- AgBa<sub>2</sub>O<sub>6</sub>Re [Fm-3m]: SCAN volume of the unit cell 598.8 Å³, number of atoms in the cell 40, volume per atom 14.97 Å³
- Fe<sub>3</sub>Ni<sub>4</sub>Si [I4/mmm]: PBEsol volume of the unit cell 171.1 Å³, number of atoms in the cell 16
- Zn2SeS [P3m1]: PBEsol volume of the unit cell 166.1 Å³, number of formula units Z 2, volume per atom 20.76 Å³
- O<sub>4</sub>SiSn [I-4]: PET-OMAD-S (machine-learned potential) volume of the unit cell 213.6 Å³, number of atoms in the cell 12
- alpha-AuTi: r²SCAN volume of the unit cell (4 atoms) 67.44 Å³
- Bi<sub>2</sub>O<sub>7</sub>Ti<sub>2</sub> [Cc]: r2SCANh volume of the unit cell 1134 Å³, number of atoms in the cell 88, volume per atom 12.89 Å³
- BaCdI<sub>4</sub> [I4<sub>1</sub>/amd]: r2SCAN+rVV10 volume of the unit cell (24 atoms) 1176 Å³
- Mg<sub>2</sub>O<sub>6</sub>SiTi [R3]: PBEsol volume of the unit cell (hexagonal axes, Z = 3) 284.5 Å³
- TlBiMnBr6 [P-31c]: r2SCAN+U+rVV10 volume of the unit cell 620.3 Å³, number of atoms in the cell 18
- BrO<sub>4</sub>P [I-4]: r²SCAN volume of the unit cell 151.7 Å³, number of formula units Z 2, volume per atom 12.64 Å³
- C<sub>3</sub>Si [Fmm2]: PET-OMat-S (machine-learned potential) volume of the unit cell 136.0 Å³, number of atoms in the cell 16
- Al<sub>2</sub>FFeO<sub>4</sub> [P1]: PBE+U volume of the unit cell 287.0 Å³, number of atoms in the cell 24